compound, symmetry, method, result
BaLaInO4, Pca2_1, HSE06, conventional cell volume (Z = 4) 457.2 Å³; volume per atom 16.33 Å³
TlPbO3, R3c, r2SCAN, "conventional cell volume (hexagonal axes, 30 atoms) 455.7 Å³"